Calculated properties

4H-tin diselenide by r²SCAN -> r2SCAN λep at 0.1 e⁻/atom doping 0.71, r2SCAN logarithmically averaged phonon energy ħω_log with 0.1 added electrons per atom 12.1 meV, Tc (anisotropic, r2SCAN, 0.1 e⁻/atom doping) 4.8 K, r2SCAN superconducting Tc for n-type doping of 0.1 electrons/atom 4.8 K